Simulation summary

Zn2ZrS4 in Cm, No. 8 | r²SCAN+rVV10 | volume of the conventional unit cell 3166 Å³ | number of formula units Z 22 | volume per atom 20.56 Å³
Ag2GaAlO4 in I-4, No. 82 | r²SCAN | volume of the unit cell (16 atoms) 210.0 Å³
HfAg3 in Pm-3m, No. 221 | r²SCAN+rVV10 | cell volume (4 atoms) 73.16 Å³ | volume per atom 18.29 Å³
Hf3WO8 in P-4m2, No. 115 | r²SCAN | volume of the conventional unit cell 128.1 Å³ | number of formula units Z 1
Si5Ge3 in P1, No. 1 | GFN1-xTB (tight binding) | cell volume V (8 atoms) 168.1 Å³
KNp2S6 in Immm, No. 71 | r²SCAN | unit cell volume (18 atoms) 452.0 Å³
SrMg2As2O8 in P-3, No. 147 | MACE-MPA-0 (machine-learned potential) | cell volume V (Z = 1) 211.9 Å³ | volume per atom 16.30 Å³
Hf21HgGe2C14Sb12 in R-3, No. 148 | r²SCAN | cell volume V (hexagonal axes, Z = 3) 3232 Å³
antifluorite Li2Te in Fm-3m | GGA-PBE | volume of the unit cell (12 atoms) 277.3 Å³
SrEuTcH6 in F-43m, No. 216 | r²SCAN | cell volume V (Z = 4) 430.9 Å³
WRe2Al in Fm-3m, No. 225 | r²SCAN | volume of the conventional unit cell 236.0 Å³ | number of atoms in the cell 16
CrO in P42/mmc, No. 131 | MACE-MPA-0 (machine-learned potential) (remark: doubtful: it relaxed to a cell whose proportions differ from the given one's by over 8%) | unit-cell volume 52.05 Å³ | number of atoms in the cell 4 | volume per atom 13.01 Å³